Within GGA-PBEsol, B5N2As2Sb in R3m is found to have a frequency of the lowest Γ-point optical mode (negative values denote imaginary frequencies) of 68.64 cm-1.
ilmenite-type MnNiO3 in R-3 (-3% biaxial strain in the (0001) plane, other dimensions held) was studied in PET-OMat-S (machine-learned potential), where its frequency of the lowest Γ-point optical mode (negative values denote imaginary frequencies) equals 200.7 cm-1.
Ti5Ga in Cmmm was studied in SevenNet-0 (machine-learned potential) (remark: doubtful: it relaxed to a cell whose proportions differ from the given one's by over 8%), where its frequency of the lowest Γ-point optical mode (negative values denote imaginary frequencies) equals 90.74 cm-1.
HgF2 in Pnma (+3% uniaxial strain along [100]) was studied in r²SCAN, where its frequency of the lowest Γ-point optical mode (negative values denote imaginary frequencies) equals 38.05 cm-1.
GaAl2PAs2 in Immm was studied in GFN1-xTB (tight binding), where its frequency of the lowest Γ-point optical mode (negative values denote imaginary frequencies) equals 103.0 cm-1.
B3GaN4 in P3m1 was studied in GGA-PBEsol, where its frequency of the lowest Γ-point optical mode (negative values denote imaginary frequencies) equals 171.7 cm-1.
Y2BiO2 in I4/mmm was studied in r²SCAN, where its frequency of the lowest Γ-point optical mode (negative values denote imaginary frequencies) equals 58.58 cm-1.
Within r²SCAN, Cd3ZnO4 in P-43m is found to have a frequency of the lowest Γ-point optical mode (negative values denote imaginary frequencies) of 74.99 cm-1.
BaSrAuZn in R3m was studied in GGA-PBEsol, where its frequency of the lowest Γ-point optical mode (negative values denote imaginary frequencies) equals 54.78 cm-1, its phonon resistivity ρph perpendicular to c at T = 300 K equals 39.17 μΩ·cm, its c-axis ρe-ph at 300 K equals 46.40 μΩ·cm, its electron-phonon coupling strength λ equals 0.453 and its electronic mean free path ℓ at 300 K equals 5.263 nm.
Within GGA-PBEsol, CsKNaP in P-3m1 (remark: doubtful: it relaxed to a cell whose proportions differ from the given one's by over 8%) is found to have a frequency of the lowest Γ-point optical mode (negative values denote imaginary frequencies) of 40.63 cm-1.
GaAl2P3 in P3m1 was studied in r²SCAN, where its frequency of the lowest Γ-point optical mode (negative values denote imaginary frequencies) equals 87.37 cm-1, its mean κ_lat (T = 300 K) equals 52.41 W/m·K, its basal-plane (⊥ c) lattice thermal conductivity at T = 300 K equals 60.16 W/m·K, its κph ∥ c at 300 K equals 36.92 W/m·K and its average κL at 300 K (isotopically pure) equals 53.60 W/m·K.
Within PET-MAD-S 1.6 (machine-learned potential), AgMg2AlS4 in I-42m is found to have a frequency of the lowest Γ-point optical mode (negative values denote imaginary frequencies) of 64.98 cm-1, a mean κ_lat (T = 300 K) of 3.582 W/m·K, a basal-plane (⊥ c) lattice thermal conductivity at T = 300 K of 3.486 W/m·K, a κph ∥ c at 300 K of 3.775 W/m·K and an average κL at 300 K (isotopically pure) of 3.622 W/m·K.
Within r²SCAN, Ba3CaTe4 in Cmmm (-2% biaxial strain in the (001) plane) is found to have a frequency of the lowest Γ-point optical mode (negative values denote imaginary frequencies) of 40.81 cm-1, a mean high-frequency relative permittivity of 5.588 and a polarization-averaged long-wavelength refractive index of 2.364.
IrRhPt10 in I4/mmm (at 4.5 GPa) was studied in SevenNet-0 (machine-learned potential), where its frequency of the lowest Γ-point optical mode (negative values denote imaginary frequencies) equals 44.26 cm-1.
TlIn3H4Se4 in P1 (on the lattice of TlIn3H4S4) was studied in rVV10, where its frequency of the lowest Γ-point optical mode (negative values denote imaginary frequencies) equals 32.84 cm-1.
Within PET-OMAD-S (machine-learned potential), HfZrV2Ge2 in I4mm is found to have a frequency of the lowest Γ-point optical mode (negative values denote imaginary frequencies) of 110.1 cm-1.